Meep, on r2SCAN+U with the gap of HSE06 predicts that Gd2Mo3O12 (C2/c) (gap: HSE06, wavelength: 193, period: 100, width: 30, height: 90) has a wire-grid extinction ratio at 193 nm of 23.4 dB and a wire-grid transmittance at 193 nm of 46 %.